Simulation summary

- SbGa3P3As (space group Cm, monoclinic): GGA-PBE unit cell volume (16 atoms) 367.8 Å³
- CaSrTi2O6 (space group P4mm, tetragonal): PBE+U (remark: doubtful) volume of the conventional unit cell 121.4 Å³, number of atoms in the cell 10
- NbVB2 (space group Amm2, orthorhombic): MACE-MPA-0 (machine-learned potential) cell volume (8 atoms) 83.16 Å³
- BaSrNb2O6 (space group P4/mmm): r2SCAN meta-GGA volume of the unit cell (10 atoms) 134.6 Å³, volume per atom 13.46 Å³
- Bi3TcO7 (space group P21, monoclinic): r2SCAN meta-GGA cell volume V 316.6 Å³, number of formula units Z 2
- Al3GaS4Te2 (space group Cm): WC conventional cell volume 500.0 Å³, number of formula units Z 2
- MgHgSi2P4 (space group I-4, tetragonal): GGA-PBEsol unit cell volume (16 atoms) 332.2 Å³, volume per atom 20.77 Å³
- TiGe2O6 (space group C2, monoclinic): GGA-PBE cell volume (18 atoms) 289.8 Å³, volume per atom 16.10 Å³
- tetragonal scheelite BiVO4: GGA-PBE volume of the conventional unit cell 314.1 Å³, number of formula units Z 4, volume per atom 13.09 Å³
- ReCoB2 (space group Amm2, orthorhombic): HSE06 hybrid DFT unit cell volume (8 atoms) 70.45 Å³
- beta-ZrNI: PBE+D3(BJ) volume of the unit cell (hexagonal axes, 18 atoms) 371.4 Å³
- Ca2AgIn (space group P4/mmm, tetragonal): GGA-PBEsol conventional cell volume (Z = 1) 103.1 Å³, volume per atom 25.78 Å³
- half-Heusler HoNiBi: r2SCAN meta-GGA unit-cell volume 263.0 Å³, number of formula units Z 4, volume per atom 21.92 Å³
- GdCdTiSbO7 (space group Imma, orthorhombic): r2SCAN meta-GGA unit cell volume (Z = 4) 538.6 Å³
- SrBi4O6Br2 (space group I4/mmm, tetragonal): HSE06+D3(BJ) volume of the unit cell 469.6 Å³, number of atoms in the cell 26
- Ni3Fe (space group Fm-3m): GGA-PBE unit-cell volume 179.3 Å³, number of formula units Z 4